First-principles data

r²SCAN run on MgAg2Zn (Imm2) finished: perceptual lightness L* = 88, CIELAB red-green coordinate a* = 4, b* value = -4, C* = 6
r²SCAN run on Nb-Cu-Zn-In compound NbCuZnIn (Pmmm, No. 47) finished: perceptual lightness L* = 70, CIELAB red-green coordinate a* = 0.00, b* value = -2, C* = 2
r²SCAN run on Co-Ni-Cu compound Co2Ni3Cu (P4/mmm, No. 123) finished: perceptual lightness L* = 85, CIELAB red-green coordinate a* = 1, b* value = 3, C* = 3
r²SCAN run on NiAsP (Pmn21, No. 31) finished: perceptual lightness L* = 80, CIELAB red-green coordinate a* = 0.00, b* value = 0.00, C* = 0.00
r²SCAN run on magnesium platinum silicide (MgPt2Si) (Cmcm, No. 63) finished: perceptual lightness L* = 75, CIELAB red-green coordinate a* = 2, b* value = 1, C* = 2
r²SCAN run on nickel gold silicide (NiAuSi2) (P-3m1, No. 164) finished: perceptual lightness L* = 80, CIELAB red-green coordinate a* = 2, b* value = 10, C* = 10
r²SCAN run on Y-Sc-Ga compound YSc5Ga6 (Immm, No. 71) finished: perceptual lightness L* = 81, CIELAB red-green coordinate a* = 1, b* value = 0.00, C* = 1
r²SCAN run on Hf4ZnC2As (P-6m2, No. 187) finished: perceptual lightness L* = 68, CIELAB red-green coordinate a* = -4, b* value = 0.00, C* = 4